Compound & Space group & Method & Result \\
\hline
TaNb₂Ge₆ & C222 & r2SCAN+SOC & unit cell volume (18 atoms) 290.0 Å³ \\
FeGeSbO₆ & P4₂nm & r2SCAN+U & volume of the conventional unit cell (18 atoms) 188.5 Å³ \\